Computed values

Within r2SCAN, wurtz-stannite CZSiS (ε_[001] = +2.25%, uniaxial) is found to have a lowest optical phonon at the zone centre (negative if imaginary) of 67.63 cm⁻¹, a mean electronic relative permittivity of 6.716 and a long-wavelength refractive index (mean over directions) of 2.592.
hexagonal YCo3B2 (space group P6/mmm, No. 191) (at 20 gigapascals) was studied in r2SCAN, where its lowest optical phonon at the zone centre (negative if imaginary) equals 184.8 cm⁻¹.
PtAu3 (space group C2/m) (+2.4% biaxial strain in the (001) plane) was studied in SevenNet-l3i5 (machine-learned potential), where its lowest optical phonon at the zone centre (negative if imaginary) equals 40.35 cm⁻¹.
H3SBr (space group R3m) was studied in BEEF-vdW (remark: doubtful: it relaxed to a cell whose proportions differ from the given one's by over 8%), where its lowest optical phonon at the zone centre (negative if imaginary) equals 95.66 cm⁻¹.